PBEsol run on Hf4Ni (I4/m), at p = 6 GPa finished: lowest optical phonon frequency at Γ (imaginary shown as negative) = 56.50 cm-1
r²SCAN run on ScNb2Si2 (P4/mbm) finished: absorptive part of the interband relative permittivity at 0.5 eV = 38, absorptive part of the interband relative permittivity at 0.75 eV = 14, absorptive part of the interband relative permittivity at 1 eV = 14, absorptive part of the interband relative permittivity at 1.25 eV = 19, absorptive part of the interband relative permittivity at 1.5 eV = 23, absorptive part of the interband relative permittivity at 2 eV = 23
r2SCAN+rVV10 run on C11H9FN2O5 (P-1) finished: C 2p PDOS per atom integrated over occupied states = 2.4, band center ε_2p − E_VBM of occupied C states = -5.23 eV, H 1s PDOS per atom integrated over occupied states = 0.6, band center ε_1s − E_VBM of occupied H states = -6.64 eV, O 2p PDOS per atom integrated over occupied states = 4.7, band center ε_2p − E_VBM of occupied O states = -4.04 eV
r²SCAN run on Y2IrAu3Ga4 (P-4m2) finished: ratio of absorption cross-section to particle volume for a small sphere suspended in water at wavelengths of 400 to 700 nm = 18 μm²/μm³, ratio of absorption cross-section to particle volume for a small sphere suspended in water at wavelengths of 700 to 1350 nm = 5.9 μm²/μm³
r²SCAN run on Zr2Nb4Mn7 (R-3m) finished: bulk modulus B_0 = 104 GPa
HSE06 run on amorphous O60Ga40, oxygen self-interstitial (O_i), average over sites (remark: this method failed its lab check; a learned potential made the glass) finished: (0/−2) charge transition level above the VBM = 2.27 eV, (0/−2) charge transition level below the CBM = 1.48 eV, (+1/−2) charge transition level above the VBM = 2.02 eV, (+1/−2) charge transition level below the CBM = 1.73 eV
BEEF-vdW run on MgZr2 (C2/m), scandium atom occupying a zirconium lattice site (ScZr), 1 in every 24 substituted (remark: doubtful: it includes the strain energy of another functional's geometry) finished: energy of substitution = -0.21 eV
r2SCAN+rVV10 run on P6/mmm YSi2(10-10) on Fd-3m HfW2(100) finished: work of separation = 4.51 J/m^2, shortest interatomic distance across the interface = 2.40 Å, V_CPD = 0.38 eV
r²SCAN run on Sr2MgSnO5 (Cmc21), 119Sn Mössbauer spectrum finished: Sn isomer shift relative to CaSnO3 or SnO2 = 0.33 mm/s, quadrupole splitting ΔE_Q of Sn = -1.07 mm/s, EFG tensor eigenvalue V_zz for Sn = 11.4 ×10²¹ V/m², Sn-site field-gradient asymmetry parameter = 0.94
r²SCAN run on Sr2Ag2SeSF2 (P4mm) finished: volume per atom = 19.5 Å3/atom
r2SCAN with spin–orbit coupling run on CdZnTe2 (Cm), electrons finished: (PF/τ)_max (900 K, abs(S) ≥ 100 μV/K) = 6.2 ×10¹⁰ W/(m K² s)
r2SCAN+rVV10 with HSE06 band edges run on Pm-3m CsPbF3(110) on P63mc CdS(11-20) finished: hole barrier from CsPbF3 into CdS = 0.313 eV